Computed values

Crystal; Symmetry; System; Method; Remark; Energy of the lowest plasmon for the best-conducting or the mean polarisation [eV]
Ca1 Cd1 Li1; Imma, #74; wavelength: 633, thickness: 10; PBEsol, for the best-conducting or the mean polarisation; -; 9.26
Mg6SbP2; Immm; -; r²SCAN, for the best-conducting or the mean polarisation; above a zero of ε1 at 2.91 eV that is too damped to count; 13.86
MgAuGe; F-43m; -; r²SCAN, for the best-conducting or the mean polarisation; -; 2.29
Ca1 P1 Pd3; P4/nmm, #129; -; r²SCAN, for the best-conducting or the mean polarisation; -; 12.38
Lu2 S4 Y1; Cmmm, #65; wavelength: 633, thickness: 10; PBEsol, for the best-conducting or the mean polarisation; -; 1.54
As1 Sb1 Sr1 Zn1; P4/nmm, #129; -; r²SCAN, for the best-conducting or the mean polarisation; above a zero of ε1 at 1.98 eV that is too damped to count; 13.91
CaAl3Ge; I4mm; -; r²SCAN, for the best-conducting or the mean polarisation; -; 14.04
Cr3 Sc2 Si4; Pnma, #62; wavelength: 250, thickness: 10; r²SCAN, for the best-conducting or the mean polarisation; above a zero of ε1 at 3.59 eV that is too damped to count; 18.96